Calculated properties

compound & space group & case & functional & remark & result \\
\hline
cubic KBr (100)/cubic Si (111) & - & - & r2SCAN+rVV10 & - & minimum atom–atom distance between film and substrate 2.45 Å \\
monoclinic CaSe$_{4}$Y$_{2}$ & P2/m & - & HSE & - & calculated energy gap 1.98 eV \\
Zr4CSb2As & P-3m1 & - & r²SCAN & - & electric field gradient asymmetry η at the arsenic nucleus 0.00; magnitude of e²qQ/h at the As site 14.3 MHz; highest-frequency As NQR line 7.16 MHz \\
rhombohedral Co$_{4}$Si$_{3}$ & R$\bar{3}$ & - & PET-OMat, harmonic, on a structure that the potential relaxed and DFT didn't & - & lowest Γ-point optical phonon frequency from a machine-learned potential (negative if imaginary) 124 cm^-1; highest Γ-point phonon frequency without LO-TO splitting (machine-learning potential) 417 cm^-1; lowest phonon frequency at cell-doubling wavevectors from a machine-learning potential (negative if imaginary) 74 cm^-1; imaginary soft-mode frequency from an ML potential (most negative value, 0 if none) 0 cm^-1; highest phonon wavenumber calculated with a machine-learning force field 417 cm^-1; average vibrational frequency calculated with a machine-learned force field 256 cm^-1 \\
amorphous Sc40Hf31Al29 oxide & - & - & r2SCAN+rVV10 & a learned potential made the glass & volumetric mass density 5.758 g/cm^3; modulus of elasticity in tension 142.548 GPa; ⟨CN_cation⟩ 5.699; average distance between bonded atoms 2.038 Å; E$_{form}$ -3.617 eV atom⁻¹ \\
trigonal AcO$_{6}$PbPu & P$\bar{3}$1c & - & r2SCAN+U & - & mean Pb Bader volume 23.3 Å³; mean Ac Bader volume 23.1 Å³; mean Pu Bader volume 13.2 Å³; mean O Bader volume 15.1 Å³ \\
trigonal Ga$_{3}$Mo$_{2}$Zn$_{9}$ & P$\bar{3}$m1 & - & r²SCAN & - & root-mean-square Fermi velocity 0.66 ×10⁶ m/s; Allen–Dynes logarithmically averaged phonon energy 16 meV; root-mean-square phonon energy ħω_2 weighted by electron–phonon coupling 19 meV; λ⟨ω²⟩ 140 meV²; phonon energy at 50% of the integrated e-ph coupling strength λ 17 meV; energy of the highest-frequency phonon mode 37 meV \\
Sn$_{0.25}$Mo$_{0.75}$Ni$_{3}$ & Pmmn & chemically disordered alloy & r²SCAN & - & average nearest-neighbor distance d(Mo–Ni) 2.54 Å; average nearest-neighbor distance d(Sn–Ni) 2.61 Å \\
triclinic Nb$_{2}$Ta$_{2}$Ti$_{4}$W & P$\bar{1}$ & - & r²SCAN & - & small-sphere absorption in water over the 400–700 nm range 15 μm²/μm³; small-sphere absorption in water over the 700–1350 nm range 4.1 μm²/μm³ \\
wurtzite ZnTe & P63mc & Co on Zn's site & HSE & - & transition level ε(0/−1) measured from the VBM 1.54 eV; transition level ε(0/−1) measured down from the CBM 0.81 eV \\
monoclinic C$_{3}$Cr$_{2}$Nb$_{4}$P$_{3}$ & C2/c & - & r²SCAN & - & Cr local moment 2.14 Bohr magnetons \\
LaRuZn11 & C2/m & - & r²SCAN & - & single-crystal elastic constant C46 -2.3 GPa \\